Computed values

When ScInS3 (Fddd) is calculated with r2SCAN+rVV10, the bulk modulus B0 is 60 GPa.
We ran DFT-r2SCAN on VCrCoIr (Pmmm) (remark: metallic, and in good metals electrons carry most of the heat) and found that its ratio of bulk to shear moduli (K/G) is 2.20, its longitudinal sound velocity is 5.49 km/s, its shear wave velocity is 2.92 km/s, its average elastic wave velocity vm is 3.26 km/s, its Debye temp. is 414 K and its κ_min is 1.1 W/(m·K).